DFT results

With HSE06, we obtain for orthorhombic ferrous selenate in Pmn21, #31 (remark: not the ground state) a cell volume V (12 atoms) of 148.0 Å³ and a volume per atom of 12.33 Å³.
Calculations on Hg6SeTe5 in Cm with PET-OMAD-S (machine-learned potential) yield a conventional cell volume of 807.2 Å³ and a number of atoms in the cell of 24.
Calculations on monoclinic manganese orthoarsenate in P21/c, #14 with r2SCAN+U yield a volume of the conventional unit cell of 340.3 Å³, a number of formula units Z of 2 and a volume per atom of 13.09 Å³.
With r²SCAN, we obtain for orthorhombic Pt6Cu2Zn intermetallic in Fmmm, #69 a cell volume V (36 atoms) of 511.8 Å³.
Calculations on cubic dipotassium telluride in Fm-3m, #225 with PBEsol yield a unit cell volume of 525.2 Å³ and a number of formula units Z of 4.
With PBEsol, we obtain for tetragonal SrGeS2 in P4/mmm, #123 a unit-cell volume of 93.13 Å³, a number of atoms in the cell of 4 and a volume per atom of 23.28 Å³.
With r²SCAN, we obtain for orthorhombic BaZnGeSe4 in I222, #23 a volume of the unit cell (14 atoms) of 408.9 Å³.
With r²SCAN, we obtain for tetragonal TlSbO2 in I-4, #82 a volume of the unit cell (32 atoms) of 635.8 Å³.
With r²SCAN, we obtain for Y6Ni2Rh in Immm a cell volume V of 859.7 Å³ and a number of atoms in the cell of 36.
Calculations on α-magnesium dihydride in P42/mnm, #136 with RPBE yield a unit cell volume (6 atoms) of 63.54 Å³.
Calculations on triclinic Rb2PbSeS2 in P-1, #2 with r2SCAN+rVV10 yield a volume of the unit cell (12 atoms) of 409.4 Å³ and a volume per atom of 34.12 Å³.
Calculations on tetragonal Fe3Al4 intermetallic in I4/mmm, #139 with SevenNet-l3i5 (machine-learned potential) yield a cell volume V (Z = 2) of 176.9 Å³.
With PBE, we obtain for hexagonal Pt2CdSn intermetallic in P-6m2, #187 a cell volume (4 atoms) of 83.37 Å³.
With PET-OMAD-S (machine-learned potential), we obtain for trigonal ordered HfW0.5Mo1.5N3 in P3m1, #156 a cell volume V of 125.0 Å³ and a number of atoms in the cell of 12.
Calculations on tetragonal Sc2MgCo2 intermetallic in P4/mbm, #127 with PBE yield a volume of the conventional unit cell of 167.6 Å³, a number of formula units Z of 2 and a volume per atom of 16.76 Å³.
Calculations on CoAsP in P21 with PBE yield a volume of the unit cell of 173.4 Å³ and a number of formula units Z of 4.